Simulation summary

CaCu₂O₄ in Pmna, no. 53, at 300 K
functional: r2SCAN
median free path (heat carriers): 27 nm
median speed (heat carriers): 3.1 km/s
median lifetime (heat carriers): 9.2 ps

RhCuZn₆ in Pmm2, no. 25
functional: r2SCAN
wavelength (dip in reflectance): 460 nm
reflectance (dip in reflectance): 50 %

ordered AlAs₀.₅Sb₀.₅ in Cm, no. 8, substitutional germanium on the antimony site (Ge_Sb) (site 2 of 3), 1 in 8
functional: MS-PBEl
density of states within about 0.4 eV of the Fermi level: 0.309 states/eV per atom

In3O3(PO4) in R3m
functional: r2SCAN
remark: without LO-TO splitting
highest zone-center phonon frequency: 1043 cm-1

CaTe₂ in Pa-3, no. 205, substitutional arsenic on the tellurium site (As_Te), in the growth that favours it most
functional: r2SCAN+rVV10 with HSE06 band edges
formation energy with Fermi level in mid gap: 1.58 eV

SmMg2H7 in P41212
functional: r2SCAN
remark: signs depend on the cell's orientation
electrons' part of the Pockels coefficient (r41): 0.00 pm/V

Cd5Hg3S8 in P3m1
functional: MS1
mean electron effective mass: 0.09 m_e

Zn₂Ti₃O₈ in C2/m, no. 12
functional: r2SCAN
elastic constant (C11): 207 GPa
elastic constant (C12): 113 GPa
elastic constant (C13): 115 GPa
elastic constant (C22): 340 GPa
elastic constant (C23): 110 GPa
elastic constant (C33): 258 GPa

ScSe₂ in C2/m, no. 12, at 600 K
functional: r2SCAN
median speed (heat carriers along the worst direction): 1.6 km/s
median lifetime (heat carriers along the worst direction): 16 ps

film of tetragonal CoSn₂(110) on monoclinic CuNbO₃(021)
functional: r2SCAN+rVV10
remark: this method failed a lab check: work of separation
work of separation: 0.78 J/m²

Rh in Fm-3m, +2% uniaxial strain along [110]
functional: GFN1-xTB (tight binding)
energy relative to the unstrained cell: 4.052 meV/atom
uniaxial stress, positive in tension: 3.606 GPa

Mn₅B₂ in C2/c, no. 15, +1% uniaxial strain along [010]
functional: PBEsol+DMFT
largest lasting moment of a d shell in the paramagnet: 0.853 μB
largest instantaneous moment of a d shell: 2.171 μB
mass enhancement of the quasiparticles: 1.819